Compound & Symmetry & System & Functional & Result \\
\hline
BaCr(AsO4)2 & C2/m & - & r²SCAN+U and HSE06 & maximum polar-mode LO frequency ω$_{LO}$ 920 cm^-1 \\
HZO & P2$_{1}$ & - & r2SCAN meta-GGA & ΔE$_{hull}$ 19 meV atom⁻¹; atomisation energy per atom 7.66 eV per atom; density 8.20 g/cm3; formation enthalpy with spin-orbit coupling -3.750 eV per atom \\
Nb$_{5}$VMo$_{2}$ & C2 & -1.5% uniaxial strain along [100] & r²SCAN+rVV10 & calculated energy band gap 0.00 eV \\
Cu$_{3}$ZnSi & R$\bar{3}$m & - & r2SCAN meta-GGA & real dielectric function ε$_{1}$(633 nm) -19; imaginary part of the relative permittivity at 633 nm 21 \\
CaSc4Ni5 & P4/mmm & - & r2SCAN meta-GGA & ρλ along the worst axis 19.4 ×10⁻¹⁶ Ω m² \\
Hf$_{3}$Rh$_{4}$Ge$_{2}$Si$_{2}$ & Immm & - & r2SCAN meta-GGA & ⟨q$_{Bader}$⟩(Hf) 1.72 e; ⟨q$_{Bader}$⟩(Rh) -1.01 e; ⟨q$_{Bader}$⟩(Ge) -0.91 e; ⟨q$_{Bader}$⟩(Si) 0.35 e \\
CdBeS$_{2}$ & I$\bar{4}$2d & sulfur-on-cadmium antisite defect & r²SCAN with HSE06 band edges & unpaired electron count at charge +3 1; unpaired electron count at charge +2 0.00; unpaired electron count at charge +1 1; unpaired electron count at charge 0 0.00; unpaired electron count at charge -1 1; unpaired electron count at charge -2 0.00 \\
MoICl$_{3}$ & Cc & - & r²SCAN+U+rVV10 & Mo atomic magnetic moment μ(Mo) 1.89 μB; I atomic magnetic moment μ(I) -0.41 μB \\